Ca₄FeNi₂C₅ (C2/m); r²SCAN+rVV10; cell volume V: 377.3 Å³; number of atoms in the cell: 24
Na3LuBrCl5 (P1); r2SCAN; unit cell volume (10 atoms): 266.6 Å³; volume per atom: 26.66 Å³